Simulation summary

r2SCAN+rVV10 run on CsAuPSeS2 (C2/m) finished: average volume of cesium atoms by Bader partitioning = 35.6 Å³, average volume of gold atoms by Bader partitioning = 29.4 Å³, average volume of phosphorus atoms by Bader partitioning = 12.7 Å³, average volume of selenium atoms by Bader partitioning = 36.4 Å³, average volume of sulfur atoms by Bader partitioning = 26.5 Å³
r2SCAN+rVV10 run on CH7N5O3 (P-1) finished: average volume of carbon atoms by Bader partitioning = 4.1 Å³, average volume of hydrogen atoms by Bader partitioning = 2.9 Å³, average volume of oxygen atoms by Bader partitioning = 15.4 Å³, average volume of nitrogen atoms by Bader partitioning = 12.6 Å³
r²SCAN run on Ti3PtC (Cmcm) finished: average volume of titanium atoms by Bader partitioning = 10.3 Å³, average volume of platinum atoms by Bader partitioning = 26.4 Å³, average volume of carbon atoms by Bader partitioning = 13.4 Å³
r²SCAN run on RbBiGeO4 (P21/m) finished: average volume of rubidium atoms by Bader partitioning = 27.4 Å³, average volume of bismuth atoms by Bader partitioning = 21.5 Å³, average volume of germanium atoms by Bader partitioning = 8.1 Å³, average volume of oxygen atoms by Bader partitioning = 17.7 Å³
r²SCAN run on Mg2Cu3Ge (R-3m) finished: average volume of magnesium atoms by Bader partitioning = 6.1 Å³, average volume of copper atoms by Bader partitioning = 17.8 Å³, average volume of germanium atoms by Bader partitioning = 21.7 Å³
r²SCAN run on SrCd2 (Imma) finished: average volume of strontium atoms by Bader partitioning = 22.0 Å³, average volume of cadmium atoms by Bader partitioning = 32.5 Å³
r²SCAN run on Sr5Ca6La (Immm) finished: average volume of strontium atoms by Bader partitioning = 35.5 Å³, average volume of calcium atoms by Bader partitioning = 50.2 Å³, average volume of lanthanum atoms by Bader partitioning = 97.4 Å³
r2SCAN+rVV10 run on La2Fe2I (P6_3/mmc) finished: average volume of lanthanum atoms by Bader partitioning = 25.2 Å³, average volume of iron atoms by Bader partitioning = 20.2 Å³, average volume of iodine atoms by Bader partitioning = 42.3 Å³
r2SCAN+U run on Rb2InPuCl6 (P2_1/c) finished: average volume of rubidium atoms by Bader partitioning = 29.6 Å³, average volume of indium atoms by Bader partitioning = 31.4 Å³, average volume of plutonium atoms by Bader partitioning = 20.5 Å³, average volume of chlorine atoms by Bader partitioning = 37.0 Å³
r²SCAN run on AmZn5 (P6/mmm) finished: average volume of americium atoms by Bader partitioning = 22.6 Å³, average volume of zinc atoms by Bader partitioning = 16.2 Å³
r2SCAN+U run on SrCoPoO5 (C2/c) finished: average volume of strontium atoms by Bader partitioning = 17.5 Å³, average volume of cobalt atoms by Bader partitioning = 11.5 Å³, average volume of polonium atoms by Bader partitioning = 12.1 Å³, average volume of oxygen atoms by Bader partitioning = 15.5 Å³
r²SCAN run on AgAu4Zn (C2/m) finished: average volume of silver atoms by Bader partitioning = 15.3 Å³, average volume of gold atoms by Bader partitioning = 18.6 Å³, average volume of zinc atoms by Bader partitioning = 11.9 Å³